First-principles data

1. KNbO3 (Amm2), at 5 GPa: GGA-PBEsol (remark: doubtful) hole conductivity effective mass (directional harmonic mean) 1.431 mₑ
2. C16H20Br4CdN6O8 (P-1): r2SCAN+rVV10 zz component of the Cd electric-field-gradient tensor in its principal axis system 6.97 ×10²¹ V/m², electric field gradient asymmetry η at the cadmium nucleus 0.42
3. monoclinic Ru4Cu2NiAl7 (C2/m): GGA-PBEsol E_form -0.57 eV per atom
4. trigonal Sc6O (P-31m), [0001] axis strained uniaxially by -4.5%: r2SCAN-L V/N 20.2 Å³ per atom
5. cubic CaS(100) on top of tetragonal Cu2CdGeSe4(001): r2SCAN+rVV10 interface separation energy 0.68 J/m^2, minimum distance across the interface d_min 2.27 Å, interfacial dipole -0.84 eV
6. monoclinic La2Nb2N5 (C2/m): r²SCAN real permittivity ε′ at 633 nm 7.9, ε″(633 nm) 3.4
7. 4H-carborundum, substitutional F on the C site next to substitutional P on the C site: HSE (remark: shallow levels aren't counted) min. stable charge state 0 e
8. orthorhombic Tl2Mg3Te4 (Pnma): r2SCAN+rVV10 V/N 36.3 Å³ per atom
9. Nb4NiGa (P4/mcc): r²SCAN unscreened free-electron (Drude) plasma energy 2.48 eV, minimum principal-axis bare plasma energy ħω_p,min 2.25 eV, lowest plasmon frequency 18.77 eV, plasmonic FOM (−Re ε/Im ε) at 633 nm 0.08, solar absorptance α_s (opaque) 39 %, visible light transmission (VLT) through a 10 nm film 18 %
10. hexagonal Ru(0001) on top of hexagonal Re(0001), fit 2: r2SCAN+rVV10 interface separation energy 5.39 J/m^2, minimum distance across the interface d_min 2.48 Å, contact potential across the interface -0.0341 eV
11. monoclinic C13H20O4 (C2): r2SCAN+rVV10 shifted to the HSE06 gap static refractive index n(0) 1.57, ion-clamped dielectric constant 2.45, index of refraction n for 589 nm light 1.58, Δn (long-wavelength limit) 0.016, birefringence value (Δn) at λ = 589 nm 0.017, Abbe number 68
12. Ti2PdPtCu2In2 (P-4m2): r²SCAN Fermi-level DOS projected onto Ti 3d orbitals (per eV per Ti atom) 1.18, Fermi-level DOS projected onto Pd 4d orbitals (per eV per Pd atom) 0.13, Fermi-level DOS projected onto Pt 5d orbitals (per eV per Pt atom) 0.24, Fermi-level DOS projected onto Cu 3d orbitals (per eV per Cu atom) 0.15, Fermi-level DOS projected onto In 5s orbitals (per eV per In atom) 0.013, Fermi-level DOS projected onto In 5p orbitals (per eV per In atom) 0.23
13. tetragonal YSc4Pt5 (P4/mmm): r²SCAN E_form -1.30 eV per atom
14. rhombohedral BaBi2Se4 (R-3m), cell parameters taken from BaBi2S4: HSE theoretical direct gap E_g,dir 1.015 eV
15. wurtzite-stannite Ag2ZnSiS4, at a temperature of 300 K: r²SCAN third- to second-order force ratio F_3/F_2 in percent at classical thermal displacements 21, percentage contribution of four-phonon processes to the scattering of heat-carrying phonons 28, 100 × κ_C/(κ_P + κ_C) 14
16. trigonal potassium tellurate(IV) (P-3), substitutional Nb on the Te site: r2SCAN with HSE06 band edges ZPL energy for hole capture by the 0 charge state 3.75 eV, E_rel (h⁺ capture at q = 0) 2.79 eV, mean phonon energy of the q → q + 1 hole-capture transition with q = 0 26 meV, Huang–Rhys factor (lower bound) for hole capture in the 0 charge state 108.3, emission peak energy for radiative hole capture in charge state 0 0.96 eV
17. trigonal GaAlBP3 (P3m1), biaxially strained by +1.5% in the (0001) plane: PBEsol on HSE06 bands+SOC (remark: doubtful) isotropic average of the electron mobility at room temperature 265.4 cm²/(V s), electron mobility at room temperature averaged over directions in the strained plane 374.5 cm²/(V s)
18. tetragonal Nb4O5 (P42/nmc): r²SCAN energy separation to the next valence band of the same spin 0.00 eV
19. Sr8Ag2Si (Cm): r²SCAN V/N 41.9 Å³ per atom
20. tetragonal ScGeSbO6 (P42nm): r²SCAN average QTAIM atomic volume of Sc 8.1 Å³, average QTAIM atomic volume of Ge 6.2 Å³, average QTAIM atomic volume of Sb 9.0 Å³, average QTAIM atomic volume of O 12.5 Å³
21. orthorhombic Rb2TiSb2 (Ibam): r2SCAN+rVV10 effective mass of electrons 3.00 mₑ
22. rhombohedral InGeTe3 (R-3), biaxially strained by -1.5% in the (0001) plane: LDA theoretical direct gap E_g,dir 0.590 eV
23. tetragonal MnBiNO (P4/nmm), external pressure of 12 GPa: rSCAN density of states within about 0.2 eV of the Fermi energy 0.432 states/eV per atom, spin polarization ratio near the Fermi energy -79.96 %, largest atomic spin magnetic moment 3.058 μ_B
24. bixbyite scandium sesquioxide, diffusion of the N_O-Vac_O complex, q = -1: RPA+ on HSE06's orbitals (remark: this method missed its lab check) ΔE_m for three-dimensional migration 3.07 eV